Simulation summary

According to DFT-r2SCAN, Cs3BaPb2Po(CO3)2F3 (P3m1) has a heat of formation of -2.09 eV atom⁻¹.
At the r2SCAN+rVV10 level, PbSnTe$_{2}$ (R3m) shows an upper bound on the polarization switching barrier of 77.9 meV/atom, an upper bound on the polar well depth of -53.0 meV/atom, an upper bound on the theoretical polarization switching field of 19.6 MV/cm and a nonpolar reference energy per atom above the polar state of -53.0 meV/atom.
According to r2SCAN+rVV10, TlPu2Cl6 (P-31m) has a total magnetic moment per atom of 1.22 μB per atom.
At the DFT-r2SCAN level, layered perovskite neodymium dititanate shows a distance between the nearest titanium and oxygen atoms of 1.76 angstrom and a distance between the nearest neodymium and oxygen atoms of 2.32 angstrom.
According to DFT-r2SCAN, Mg$_{2}$Au$_{2}$Sn (P4/mbm) has a bulk modulus K of 81 GPa.
According to DFT-r2SCAN, Ba$_{2}$Ga$_{4}$AlGe$_{3}$ (P$\bar{4}$m2) has a mean interband ε″ (800–2500 nm) of 31.
At the r2SCAN with HSE06 band edges level, Mg replacing Al (MgAl) in Al$_{2}$MoO$_{6}$ (P4$_{2}$/mnm) (growth conditions giving the lowest defect formation energy) (remark: further charges may be stable) shows a charge-state 0 formation energy (E$_{F}$ at the VB maximum) of 1.76 eV and a charge-state -1 formation energy (E$_{F}$ at the VB maximum) of 2.21 eV.
At the DFT-r2SCAN level, the (0001) face of ilmenite-type zinc tin trioxide (Zn-terminated, with 3 O beneath) shows a surface energy of 0.56 J m-2.
According to r2SCAN+rVV10, tetragonal ammonium bromide has an average electron effective mass of 0.35 m₀.
According to DFT-r2SCAN, CsCoSe$_{2}$ (C2/m) has a largest normal-mode wavenumber at the simulation cell's Brillouin-zone center of 264.3 cm⁻¹.
According to DFT-r2SCAN, IGZO (ZnInGaO$_{4}$) (R3m) (absolute temperature 600 K) has a lattice heat conductivity of 9.8 W m-1 K-1, a lattice thermal conductivity κ$_{pure}$ of isotopically pure material of 9.9 W m-1 K-1, a phonon thermal conductivity for a grain size of 100 nm of 5.9 W m-1 K-1, a phononic thermal diffusivity of 3.0 mm²/s, a volumetric heat capacity at constant volume of 3.32 MJ/(m³ K) and an anharmonic linewidth/frequency (heat-capacity-weighted, %) of 3.2.
At the rVV10 level, HfSnMgN (Cmcm) (remark: without LO-TO splitting) shows a highest-frequency Γ mode without LO–TO splitting of 548 cm⁻¹.